Within r²SCAN, orthorhombic In₄NiYb in Cmcm is found to have a stiffness coefficient c11 of 115 GPa, a stiffness coefficient c12 of 35.5 GPa, a stiffness coefficient c13 of 57.0 GPa, a stiffness coefficient c22 of 120 GPa, a stiffness coefficient c23 of 51.0 GPa and a stiffness coefficient c33 of 84.5 GPa.

MgCd4Se5 in I-4 was studied in r2SCAN+rVV10, where its stiffness coefficient c16 equals 6.7 GPa.